First-principles data

compound & space group & system & method & remark & result \\
\hline
MgBeS$_2$ & I$\bar{4}$2d & H$_\text{i}$ & r2SCAN with HSE06 band edges & - & (1+/1−) charge transition level above the VBM 2.33 eV; (1+/1−) charge transition level below the CBM 1.85 eV \\
hexagonal BaHfSi3O9 & P-6c2 & Al_Hf & r2SCAN with HSE06 band edges & further charges may be stable & (0/1−) charge transition level above the VBM 1.83 eV; (0/1−) charge transition level below the CBM 4.65 eV \\
Ba$_3$ZnNb$_2$O$_9$ & P$\bar{3}$m1 & H$_\text{i}$ & hybrid DFT (HSE06) & - & (1+/0) charge transition level above the VBM 3.99 eV; (1+/0) charge transition level below the CBM 0.36 eV; (0/1−) charge transition level above the VBM 4.29 eV; (0/1−) charge transition level below the CBM 0.06 eV \\
Ra$_2$B$_5$O$_9$I & Pnn2 & H$_\text{i}$ & hybrid DFT (HSE06) & - & (1+/1−) charge transition level above the VBM 3.20 eV; (1+/1−) charge transition level below the CBM 2.15 eV \\
Bi$_2$In$_4$S$_9$ & P$\bar{3}$c1 & H$_\text{i}$ & DD-RSH-CAM & - & (1+/1−) charge transition level above the VBM 1.73 eV; (1+/1−) charge transition level below the CBM 0.31 eV \\
ZnInGeAs3 & Cm & Li on Zn's site & hybrid DFT (HSE06) & - & (0/1−) charge transition level above the VBM 0.05 eV; (0/1−) charge transition level below the CBM 0.26 eV \\
titanite-type CaGe$_2$O$_5$ & C2/c & Ca$_\text{i}$ & r2SCAN with HSE06 band edges & further charges may be stable & (2+/0) charge transition level above the VBM 3.81 eV; (2+/0) charge transition level below the CBM 0.81 eV \\
HfO$_2$ & Pca2$_1$ & Ta$_\text{Hf}$–Sc$_\text{Hf}$ center & DFT (r2SCAN) & some electrons of Sc_Hf–Ta_Hf(-5) may be the host's own; Sc_Hf–Ta_Hf(-5) may not be converged; some electrons of Sc_Hf–Ta_Hf(-6) may be the host's own; Sc_Hf–Ta_Hf(-6) may not be converged & (5−/6−) charge transition level above the VBM 5.04 eV \\